formula, space group, system, method, remark, result
monoclinic Ga3AsTe2Se, "Cm, No. 8", free holes, r2SCAN+SOC, "The undoped crystal's own electrons and holes change the coefficient by 10 μV/K or more up to 10¹⁸ per cm³ at 900 K, and the second set's often at heavier doping and lower temperature too. Those values hang on the gap, and on giving electrons and holes the same relaxation time. r2SCAN usually makes a gap too narrow. HSE06 gives these bands a gap of 1.31 eV", Seebeck coefficient at room temperature and a carrier concentration of 1e+18 cm⁻³ 436 uV/K; Seebeck coefficient at room temperature and a carrier concentration of 1e+19 cm⁻³ 248 uV/K; Seebeck coefficient at room temperature and a carrier concentration of 1e+20 cm⁻³ 105 uV/K; Seebeck coefficient at room temperature and a carrier concentration of 1e+21 cm⁻³ 36 uV/K
tetragonal Ca5AgIn4, "P4/mmm, No. 123", -, DFT (r2SCAN), -, optical absorption per unit volume of a small spherical particle in water between 400 and 700 nm 28 μm²/μm³; optical absorption per unit volume of a small spherical particle in water between 700 and 1350 nm 5.6 μm²/μm³